First-principles data

r2SCAN+rVV10 predicts that monoclinic YIn3Cl6 [P21/c, no. 14] has a conventional cell volume (40 atoms) of 1164 Å³ and a volume per atom of 29.11 Å³.
DFT-PBEsol predicts that tetragonal Rh3Ni [I4/mmm, no. 139] has a volume of the conventional unit cell of 102.5 Å³ and a number of atoms in the cell of 8.
DFT (r2SCAN) predicts that monoclinic ordered Ga0.7Al0.3 [C2/m, no. 12] has a conventional cell volume (20 atoms) of 340.2 Å³.
DFT (r2SCAN) predicts that Ba3Y2Mn4O11 [I4/mmm] has a cell volume V of 545.6 Å³ and a number of formula units Z of 2.